Computed values

compound  space group  theory  result  measured
NaN3  R-3m  PBEsol  static k value 4.9  static permittivity 6.4
CaCN2  R-3m  HSE06@PBE  theoretical band-gap energy 4.80 eV  -